Computed values

Crystal & Symmetry & Functional & Result \\
\hline
Y$_2$MnGe$_3$ (yttrium manganese germanide) & Pmm2 & DFT (r2SCAN) & formation energy relative to the convex hull 133 meV/atom; cohesive energy E$_{c}$ 4.47 eV atom⁻¹; density of states at the Fermi energy 0.47 per eV per atom; bare electronic specific heat coefficient γ 6.72 mJ/(mol K²); crystal density 5.97 g cm⁻³ \\
monoclinic Sn$_{3}$InPt$_{2}$Ba$_{2}$ & Cm, monoclinic & DFT (r2SCAN) & formation energy relative to the convex hull 9 meV/atom; cohesive energy E$_{c}$ 4.26 eV atom⁻¹; density of states at the Fermi energy 0.37 per eV per atom; bare electronic specific heat coefficient γ 6.96 mJ/(mol K²); crystal density 8.59 g cm⁻³; heat of formation with spin-orbit effects included -0.795 eV atom⁻¹ \\